1. NiPd3Si4 in P21/m: r²SCAN product of λ and the phonons' mean square energy in r2SCAN 188 meV², logarithmic mean energy of the phonons that couple in r2SCAN 18.0 meV